Ti2Ni2GaSb [I-42d], at 300 K by DFT (r2SCAN) -> wavenumber below which vibrational modes carry 50% of the heat current 75 1/cm, wavenumber below which vibrational modes carry 90% of the heat current 143 1/cm
GaO [Immm], at 8 GPa by hybrid DFT (HSE06) -> computed bandgap energy 3.61 eV
Y2Ni2Al [Cmmm] by DFT (r2SCAN) -> interband contribution to ε_2 at 3 eV 11, interband contribution to ε_2 at 5 eV 5.5
ordered Rb0.5K0.5SbS2 [C2, monoclinic] by r²SCAN+rVV10 -> ⟨q_Bader⟩(Rb) 0.81 e, ⟨q_Bader⟩(K) 0.83 e, ⟨q_Bader⟩(Sb) 1.19 e, ⟨q_Bader⟩(S) -1.00 e